Simulation summary

With r2SCAN+rVV10 shifted to the HSE06 gap, we obtain for C2H4N3O4PZn (space group Pca21) a long-wavelength refractive index of 1.63, a high-frequency relative permittivity of 2.65, an index of refraction n for 589 nm light of 1.64, an optical anisotropy Δn in the long-wavelength limit of 0.103, an optical birefringence at 589 nm of 0.109 and an Abbe number of 55. With r2SCAN shifted to the HSE06 gap with spin–orbit coupling, we obtain for triclinic SrBi₂B₄O₁₀ (space group P1̄) a long-wavelength refractive index of 1.92, a high-frequency relative permittivity of 3.68, an index of refraction n for 589 nm light of 1.97, an optical anisotropy Δn in the long-wavelength limit of 0.070, an optical birefringence at 589 nm of 0.077 and an Abbe number of 27. With r2SCAN shifted to the HSE06 gap, we obtain for rhombohedral BiCd₃GaO₆ (space group R3m) a long-wavelength refractive index of 2.15, a high-frequency relative permittivity of 4.61, an index of refraction n for 589 nm light of 2.30, an optical anisotropy Δn in the long-wavelength limit of 0.037, an optical birefringence at 589 nm of 0.064 and a photon energy at which the direct absorption coefficient reaches 1 μm⁻¹ of 2.42 eV. With r2SCAN+rVV10 shifted to the HSE06 gap, we obtain for SrCa2SnSe4 (space group P2/m) a long-wavelength refractive index of 2.61, a high-frequency relative permittivity of 6.81, an index of refraction n for 589 nm light of 2.87, an optical anisotropy Δn in the long-wavelength limit of 0.042, an optical birefringence at 589 nm of 0.070 and a photon energy at which the direct absorption coefficient reaches 1 μm⁻¹ of 2.50 eV. With r2SCAN+rVV10 shifted to the HSE06 gap, we obtain for Rb4HI2Cl (space group P2/m) a long-wavelength refractive index of 1.66, a high-frequency relative permittivity of 2.74, an index of refraction n for 589 nm light of 1.69, an optical anisotropy Δn in the long-wavelength limit of 0.013, an optical birefringence at 589 nm of 0.015 and an Abbe number of 27. Calculations on trigonal DyTmO₂(CN₂) (space group P3m1) with r2SCAN shifted to the HSE06 gap yield a long-wavelength refractive index of 1.95, a high-frequency relative permittivity of 3.80, an index of refraction n for 589 nm light of 1.98, an optical anisotropy Δn in the long-wavelength limit of 0.330, an optical birefringence at 589 nm of 0.360 and an Abbe number of 39. Calculations on cubic cesium lead tribromide with r2SCAN+rVV10 shifted to the HSE06 gap yield a long-wavelength refractive index of 2.08, a high-frequency relative permittivity of 4.34, an index of refraction n for 589 nm light of 2.35, a photon energy at which the direct absorption coefficient reaches 1 μm⁻¹ of 2.16 eV, a calculated energy difference ΔE (absorption onset minus band gap) of 0.03 eV and a photon energy at which the direct absorption coefficient reaches 10 μm⁻¹ of 3.01 eV. Calculations on orthorhombic La₂ZnSnSe₅ (space group Cmc2₁) with r2SCAN+rVV10 shifted to the HSE06 gap yield a long-wavelength refractive index of 3.14, a high-frequency relative permittivity of 9.86, an index of refraction n for 589 nm light of 3.78, an optical anisotropy Δn in the long-wavelength limit of 0.015, an optical birefringence at 589 nm of 0.083 and a photon energy at which the direct absorption coefficient reaches 1 μm⁻¹ of 1.52 eV. With r2SCAN shifted to the HSE06 gap, we obtain for SrCaCoN2 (space group C2/m) a long-wavelength refractive index of 2.51, a high-frequency relative permittivity of 6.31, an index of refraction n for 589 nm light of 2.86, an optical anisotropy Δn in the long-wavelength limit of 0.500, an optical birefringence at 589 nm of 0.737 and a photon energy at which the direct absorption coefficient reaches 1 μm⁻¹ of 2.20 eV. Calculations on monoclinic sodium metathioantimonite (space group C2/m) with r2SCAN shifted to the HSE06 gap yield a long-wavelength refractive index of 3.76, a high-frequency relative permittivity of 14.1, an optical anisotropy Δn in the long-wavelength limit of 2.554, an optical birefringence at 589 nm of 1.305, a photon energy at which the direct absorption coefficient reaches 1 μm⁻¹ of 0.87 eV and a calculated energy difference ΔE (absorption onset minus band gap) of 0.00 eV. Calculations on NaTlZrF6 (space group P-31c) with r2SCAN shifted to the HSE06 gap yield a long-wavelength refractive index of 1.52, a high-frequency relative permittivity of 2.30, an index of refraction n for 589 nm light of 1.53, an optical anisotropy Δn in the long-wavelength limit of 0.003, an optical birefringence at 589 nm of 0.003 and an Abbe number of 46. Calculations on triclinic BiReO₄(OH)₂ (space group P1) with r2SCAN shifted to the HSE06 gap yield a long-wavelength refractive index of 2.25, a high-frequency relative permittivity of 5.06, an index of refraction n for 589 nm light of 2.36, an optical anisotropy Δn in the long-wavelength limit of 0.234, an optical birefringence at 589 nm of 0.279 and an Abbe number of 14. With r2SCAN+U+rVV10 shifted to the HSE06 gap, we obtain for triclinic K₂InTiCl₆ (space group P1̄) a long-wavelength refractive index of 1.85, a high-frequency relative permittivity of 3.44, an index of refraction n for 589 nm light of 1.94, an optical anisotropy Δn in the long-wavelength limit of 0.042, an optical birefringence at 589 nm of 0.056 and a photon energy at which the direct absorption coefficient reaches 1 μm⁻¹ of 2.72 eV. Calculations on cubic cuprous bromide (space group Fm3̄m) with r2SCAN shifted to the HSE06 gap yield a long-wavelength refractive index of 2.34, a high-frequency relative permittivity of 5.49, an index of refraction n for 589 nm light of 2.43, a photon energy at which the direct absorption coefficient reaches 1 μm⁻¹ of 3.87 eV, a calculated energy difference ΔE (absorption onset minus band gap) of 1.88 eV and a photon energy at which the direct absorption coefficient reaches 10 μm⁻¹ of 4.42 eV. Experiment gives CuBr (F-43m) an electronic permittivity of 4.4 (optical dielectric constant). Experiment gives CuBr (zincblende, F-43m) a refractive index of 2.16 (single crystal, at 535 nm, 298 K). With r2SCAN+rVV10 shifted to the HSE06 gap, we obtain for orthorhombic CsGdMgS₃ (space group Cmcm) a long-wavelength refractive index of 2.08, a high-frequency relative permittivity of 4.32, an index of refraction n for 589 nm light of 2.16, an optical anisotropy Δn in the long-wavelength limit of 0.087, an optical birefringence at 589 nm of 0.107 and an Abbe number of 18. Calculations on orthorhombic Fr₂BeTe₂ (space group Ibam) with r2SCAN+rVV10 shifted to the HSE06 gap yield a long-wavelength refractive index of 2.22, a high-frequency relative permittivity of 4.93, an index of refraction n for 589 nm light of 2.37, an optical anisotropy Δn in the long-wavelength limit of 0.087, an optical birefringence at 589 nm of 0.101 and an Abbe number of 9.8. With r2SCAN+rVV10 shifted to the HSE06 gap, we obtain for AgAlSnTe4 (space group I-4) a long-wavelength refractive index of 3.05, a high-frequency relative permittivity of 9.33, an index of refraction n for 589 nm light of 4.09, an optical anisotropy Δn in the long-wavelength limit of 0.018, an optical birefringence at 589 nm of 0.039 and a photon energy at which the direct absorption coefficient reaches 1 μm⁻¹ of 1.65 eV. With r2SCAN shifted to the HSE06 gap, we obtain for cubic Sr₃Sc₂Si₃O₁₂ (space group Ia3̄d) a long-wavelength refractive index of 1.77, a high-frequency relative permittivity of 3.14, an index of refraction n for 589 nm light of 1.79, an Abbe number of 56, a photon energy at which the direct absorption coefficient reaches 1 μm⁻¹ of 6.11 eV and a calculated energy difference ΔE (absorption onset minus band gap) of 0.60 eV. With r2SCAN+rVV10 shifted to the HSE06 gap, we obtain for BaSr5As4 (space group C2/m) a long-wavelength refractive index of 2.89, a high-frequency relative permittivity of 8.38, an index of refraction n for 589 nm light of 3.25, an optical anisotropy Δn in the long-wavelength limit of 0.169, an optical birefringence at 589 nm of 0.532 and a photon energy at which the direct absorption coefficient reaches 1 μm⁻¹ of 0.91 eV. With r2SCAN+rVV10 shifted to the HSE06 gap, we obtain for trigonal CaMg₂SbAs (space group P3m1) a long-wavelength refractive index of 2.95, a high-frequency relative permittivity of 8.68, an index of refraction n for 589 nm light of 3.43, an optical anisotropy Δn in the long-wavelength limit of 0.077, an optical birefringence at 589 nm of 0.139 and a photon energy at which the direct absorption coefficient reaches 1 μm⁻¹ of 1.97 eV. Calculations on monoclinic AgBSe₂ (space group C2/m) with r2SCAN+rVV10 shifted to the HSE06 gap yield a long-wavelength refractive index of 2.42, a high-frequency relative permittivity of 5.88, an index of refraction n for 589 nm light of 2.65, an optical anisotropy Δn in the long-wavelength limit of 0.362, an optical birefringence at 589 nm of 0.490 and a photon energy at which the direct absorption coefficient reaches 1 μm⁻¹ of 2.46 eV. Calculations on tetragonal LaAg₂O₄ (space group I4₁/a) with r2SCAN shifted to the HSE06 gap yield a long-wavelength refractive index of 2.68, a high-frequency relative permittivity of 7.20, an index of refraction n for 589 nm light of 2.43, an optical anisotropy Δn in the long-wavelength limit of 0.377, an optical birefringence at 589 nm of 0.729 and a photon energy at which the direct absorption coefficient reaches 1 μm⁻¹ of 1.70 eV. Calculations on C6H8N2O3S (space group P21/c) with r2SCAN+rVV10 shifted to the HSE06 gap yield a long-wavelength refractive index of 1.77, a high-frequency relative permittivity of 3.12, an index of refraction n for 589 nm light of 1.81, an optical anisotropy Δn in the long-wavelength limit of 0.271, an optical birefringence at 589 nm of 0.319 and an Abbe number of 22. With r2SCAN shifted to the HSE06 gap, we obtain for monoclinic La₄TiO₄Se₄ (space group C2/m) a long-wavelength refractive index of 2.52, a high-frequency relative permittivity of 6.34, an index of refraction n for 589 nm light of 3.01, an optical anisotropy Δn in the long-wavelength limit of 0.387, an optical birefringence at 589 nm of 1.356 and a photon energy at which the direct absorption coefficient reaches 1 μm⁻¹ of 1.54 eV. Calculations on Fe4(PO4)3 (space group C2/c) with r2SCAN+U shifted to the HSE06 gap yield a long-wavelength refractive index of 2.15, a high-frequency relative permittivity of 4.61, an index of refraction n for 589 nm light of 1.71, an optical anisotropy Δn in the long-wavelength limit of 0.663, an optical birefringence at 589 nm of 0.120 and a photon energy at which the direct absorption coefficient reaches 1 μm⁻¹ of 0.94 eV. With r2SCAN+U shifted to the HSE06 gap, we obtain for hexagonal lutetium manganite (space group P6₃cm) a long-wavelength refractive index of 2.11, a high-frequency relative permittivity of 4.46, an index of refraction n for 589 nm light of 2.21, an optical anisotropy Δn in the long-wavelength limit of 0.122, an optical birefringence at 589 nm of 0.101 and a photon energy at which the direct absorption coefficient reaches 1 μm⁻¹ of 2.66 eV. Calculations on hexagonal Ba₃SbBO₃ (space group P6₃/mmc) with r2SCAN+rVV10 shifted to the HSE06 gap yield a long-wavelength refractive index of 2.27, a high-frequency relative permittivity of 5.17, an index of refraction n for 589 nm light of 2.54, an optical anisotropy Δn in the long-wavelength limit of 0.054, an optical birefringence at 589 nm of 0.074 and a photon energy at which the direct absorption coefficient reaches 1 μm⁻¹ of 2.50 eV. Calculations on monoclinic ZnNiGaO₄ (space group C2/c) with r2SCAN+U shifted to the HSE06 gap yield a long-wavelength refractive index of 2.27, a high-frequency relative permittivity of 5.15, an index of refraction n for 589 nm light of 2.64, an optical anisotropy Δn in the long-wavelength limit of 0.218, an optical birefringence at 589 nm of 0.197 and a photon energy at which the direct absorption coefficient reaches 1 μm⁻¹ of 2.22 eV. With r2SCAN+rVV10 shifted to the HSE06 gap, we obtain for tetragonal EuHAt (space group P4/nmm) a long-wavelength refractive index of 2.21, a high-frequency relative permittivity of 4.89, an index of refraction n for 589 nm light of 2.34, an optical anisotropy Δn in the long-wavelength limit of 0.024, an optical birefringence at 589 nm of 0.025 and a photon energy at which the direct absorption coefficient reaches 1 μm⁻¹ of 2.86 eV. Calculations on C15H18O3S2 (space group Cc) with r2SCAN+rVV10 shifted to the HSE06 gap yield a long-wavelength refractive index of 1.74, a high-frequency relative permittivity of 3.03, an index of refraction n for 589 nm light of 1.78, an optical anisotropy Δn in the long-wavelength limit of 0.188, an optical birefringence at 589 nm of 0.201 and an Abbe number of 22. Calculations on O3-lithium chromite with r2SCAN+U shifted to the HSE06 gap yield a long-wavelength refractive index of 2.02, a high-frequency relative permittivity of 4.07, an index of refraction n for 589 nm light of 2.06, an optical anisotropy Δn in the long-wavelength limit of 0.147, an optical birefringence at 589 nm of 0.162 and an Abbe number of 36. Calculations on tetragonal SrEuH₂Br₂ (space group P4mm) with r2SCAN shifted to the HSE06 gap yield a long-wavelength refractive index of 1.92, a high-frequency relative permittivity of 3.67, an index of refraction n for 589 nm light of 1.97, an optical anisotropy Δn in the long-wavelength limit of 0.018, an optical birefringence at 589 nm of 0.022 and an Abbe number of 18.